Simulation summary

[PET-OMAD-S (machine-learned potential)] Sc-Cd compound ScCd2 (space group #191): lowest optical phonon at the zone centre (negative if imaginary) = 62.56 cm⁻¹
[PBE0-1/3+SOC] NaIBr2 (space group #166): calculated band gap = 3.40 eV
[HSE06 + spin-orbit coupling] Ag2CdSnS4 (silver cadmium tin sulfide) (space group #7): undoped Seebeck coefficient with scattering by density of states (900 K) = -872 μV/K
[r2SCAN] Au-Zn-Ga compound Au2ZnGa8 (space group #12): formation energy = 0.00 eV per atom
[r2SCAN+rVV10] FrTl2NbS4 (francium thallium niobium sulfide) (space group #121): mean electron effective mass = 1.70 electron masses
[r2SCAN+rVV10] non-crystalline La0.5Pb0.37Hf0.13O1.38 (remark: a learned potential made the glass): density = 7.371 g/cm³, Young's modulus = 60.0 GPa, mean coordination of the cations = 5.36, mean bond length = 2.361 Å, formation energy = -2.90 eV/atom
[PET-OMat-S (machine-learned potential)] Lu2O2Te (space group #164), +1% (10-10) biaxial strain (remark: without LO-TO splitting): highest zone-center phonon frequency = 455 cm⁻¹
[r2SCAN] ZrZn3Al4 (space group P4/mmm), (001) surface, another cut: surface energy = 1.17 J/m²